* ScIrAl (Pnma, orthorhombic): r²SCAN unit cell volume (Z = 4) 204.5 Å³, volume per atom 17.04 Å³
* CuNi4O8 (R-3m, rhombohedral): r²SCAN+U volume of the unit cell (hexagonal axes) 398.2 Å³, number of formula units Z 3
* CsLiZnS2 (I-4m2, tetragonal): PBEsol unit cell volume 221.0 Å³, number of atoms in the cell 10
* Hf5Mn4Ru (P4/mmm, tetragonal): MACE-MPA-0 (machine-learned potential) cell volume (10 atoms) 161.7 Å³
* YScSeS (Pm): r²SCAN volume of the unit cell 167.5 Å³, number of formula units Z 2, volume per atom 20.94 Å³
* SrZn2Sb2 (P-3m1, trigonal): PBEsol unit cell volume (Z = 1) 131.9 Å³
* Zr3RhNi2 (P4/mmm): HSE12s volume of the conventional unit cell (Z = 1) 100.2 Å³, volume per atom 16.69 Å³
* FePt2Pd6 (C2/m, monoclinic): PET-OMat-S (machine-learned potential) volume of the conventional unit cell 270.3 Å³, number of atoms in the cell 18, volume per atom 15.01 Å³